Simulation summary

When MgAu3Zn4 (#71) is calculated with r2SCAN, the DOS(EF) is 0.23 per eV per atom.

We ran r2SCAN on PuAu2Si2 (I4/mmm) and found that its DOS(EF) is 0.68 per eV per atom.

When TaV2C2 (R-3m) is calculated with r2SCAN, the DOS(EF) is 0.49 per eV per atom.

When Fe6CoPt5 (#71) is calculated with r2SCAN, the DOS(EF) is 0.72 per eV per atom.

When La2Co3As4 (#115) is calculated with r2SCAN, the DOS(EF) is 0.41 per eV per atom.

We ran r2SCAN on RhIrAsO6 (#163) and found that its DOS(EF) is 0.35 per eV per atom.

When Ti6C2N (#136) is calculated with r2SCAN, the DOS(EF) is 0.57 per eV per atom.

When Zr5Co2 (#15) is calculated with r2SCAN, the DOS(EF) is 0.78 per eV per atom.

When HfZr2Ni2Pd2As4 (#6) is calculated with r2SCAN, the DOS(EF) is 0.12 per eV per atom.

We ran r2SCAN on LaIr (#194) and found that its DOS(EF) is 0.35 per eV per atom.

When V2Ru5Ge (#55) is calculated with r2SCAN, the DOS(EF) is 0.52 per eV per atom.

We ran r2SCAN on Sc6Pd5Bi (#71) and found that its DOS(EF) is 0.51 per eV per atom.

We ran r2SCAN on SrLa3Al8 (#156) and found that its DOS(EF) is 0.57 per eV per atom.

When UTe2Br (C2/m) is calculated with r2SCAN+rVV10, the DOS(EF) is 0.34 per eV per atom.

We ran r2SCAN on MgCm2IrO6 (P21/c) and found that its DOS(EF) is 0.15 per eV per atom.

When Ca2Ag3Ga4Sn (#115) is calculated with r2SCAN, the DOS(EF) is 0.36 per eV per atom.

When Mn3FeAsP3 (Pm) is calculated with r2SCAN, the DOS(EF) is 0.44 per eV per atom.

We ran r2SCAN on La5Si2B8 (#127) and found that its DOS(EF) is 0.36 per eV per atom.

When SrIrSn (C2/m) is calculated with r2SCAN, the DOS(EF) is 0.36 per eV per atom.

When Mo5Pt3 (#65) is calculated with r2SCAN, the DOS(EF) is 0.66 per eV per atom.

When CaAg3In2 (#194) is calculated with r2SCAN, the DOS(EF) is 0.43 per eV per atom.

When Sc5Pt (#12) is calculated with r2SCAN, the DOS(EF) is 0.80 per eV per atom.

We ran r2SCAN on Cu3S2F2 (#14) and found that its DOS(EF) is 0.17 per eV per atom.

When HfPt2Au (P4/mmm) is calculated with r2SCAN, the DOS(EF) is 0.26 per eV per atom.

When SrRhAgGe (#129) is calculated with r2SCAN, the DOS(EF) is 0.44 per eV per atom.

When ThNi2Sn2 (#129) is calculated with r2SCAN, the DOS(EF) is 0.45 per eV per atom.

We ran r2SCAN on Ni6GaSb (#123) and found that its DOS(EF) is 0.61 per eV per atom.

When Y2NiIr3P4 (#115) is calculated with r2SCAN, the DOS(EF) is 0.42 per eV per atom.

We ran r2SCAN on Ba2Pd6GaAs (#166) and found that its DOS(EF) is 0.14 per eV per atom.

We ran r2SCAN on ordered KMg0.5Zn1.5F6 (#166) and found that its DOS(EF) is 0.27 per eV per atom.

We ran r2SCAN on HfPd6Zn (#123) and found that its DOS(EF) is 0.61 per eV per atom.

We ran r2SCAN on Sc2ZnIn (#123) and found that its DOS(EF) is 0.72 per eV per atom.